## ZnIn₂SiN₄ in I4̄2m
SevenNet-0+D3(BJ) (machine-learned potential) results
volume of the conventional unit cell: 207.7 Å³
number of formula units Z: 2